First-principles data

We ran DFT-r2SCAN on In3GaSe6 in R3, No. 146 and found that its unit-cell volume (hexagonal axes) is 741.9 Å³, its number of atoms in the cell is 30 and its volume per atom is 24.73 Å³.

When SrMg2P2O8 in P-3, No. 147 is calculated with DFT-r2SCAN, the unit-cell volume is 186.1 Å³, the number of atoms in the cell is 13 and the volume per atom is 14.31 Å³.

When trilead tetraoxide (Pb3O4) in P-1, No. 2 is calculated with r2SCAN+rVV10, the unit-cell volume (14 atoms) is 246.3 Å³.

We ran DFT-HSE06 on LiMnSiO4 in Pc, No. 7 and found that its unit-cell volume (14 atoms) is 173.7 Å³.

When Fe4SiP3 in Pm is calculated with DFT-r2SCAN, the unit-cell volume is 91.28 Å³ and the number of formula units Z is 1.

We ran rMS-RPBEl on cubic Laves phase NdIr2 and found that its unit-cell volume is 433.6 Å³, its number of formula units Z is 8 and its volume per atom is 18.07 Å³.

When ScCu2Ag3 in Imm2, No. 44 is calculated with DFT-r2SCAN, the unit-cell volume (Z = 2) is 194.8 Å³.

We ran DFT-r2SCAN on Li12Ca2La2Te3 in R-3m, No. 166 and found that its unit-cell volume (hexagonal axes) is 1472 Å³ and its number of formula units Z is 3.

We ran DFT-r2SCAN on ScTi3N4 in Pm-3m and found that its unit-cell volume (Z = 1) is 79.04 Å³ and its volume per atom is 9.880 Å³.

We ran r2SCAN+U on KTi(SO4)2·H2O in P21/m, No. 11 and found that its unit-cell volume (Z = 2) is 360.6 Å³.

We ran PBE+D3(BJ) on tetragonal tin(II) oxide and found that its unit-cell volume (4 atoms) is 69.93 Å³.

When PdAgO2 in Pmna, No. 53 is calculated with DFT (LDA), the unit-cell volume is 103.6 Å³ and the number of atoms in the cell is 8.

We ran DFT-r2SCAN on Pd5Bi6 in Immm, No. 71 and found that its unit-cell volume is 503.1 Å³, its number of atoms in the cell is 22 and its volume per atom is 22.87 Å³.

We ran r2SCAN+rVV10 on Cu5TeS4 in R3m and found that its unit-cell volume (hexagonal axes) is 539.4 Å³ and its number of formula units Z is 3.

When Ga3AsS3 in Pmn21 is calculated with DFT-r2SCAN, the unit-cell volume (14 atoms) is 316.0 Å³.

When PbRuO3 in Pm-3m, No. 221 is calculated with DFT-r2SCAN, the unit-cell volume (Z = 1) is 62.10 Å³.

We ran DFT-PBEsol on wurtzite indium monoarsenide and found that its unit-cell volume is 112.3 Å³ and its number of formula units Z is 2.

When VMnSn2Sb2 in F222, No. 22 is calculated with r2SCAN+rVV10, the unit-cell volume is 491.3 Å³ and the number of formula units Z is 4.

When Cd4InGaO6 in P2/m, No. 10 is calculated with MACE-MPA-0 (machine-learned potential), the unit-cell volume is 163.0 Å³ and the number of formula units Z is 1.

We ran DFT-PBE on RuCuAl4 in P4/nmm, No. 129 and found that its unit-cell volume (Z = 2) is 199.0 Å³.

When Bi(CO3)(OH) in P212121 is calculated with DFT-HSE06, the unit-cell volume (Z = 4) is 334.6 Å³.

When CaAg2Au in Cmcm, No. 63 is calculated with DFT-r2SCAN, the unit-cell volume is 343.8 Å³, the number of formula units Z is 4 and the volume per atom is 21.49 Å³.

When Ba8Bi8HCl39 in P2, No. 3 is calculated with HSEsol, the unit-cell volume (Z = 1) is 2004 Å³ and the volume per atom is 35.79 Å³.

When CoAl2Se4 in P21/m is calculated with r2SCAN+rVV10, the unit-cell volume (14 atoms) is 316.0 Å³ and the volume per atom is 22.57 Å³.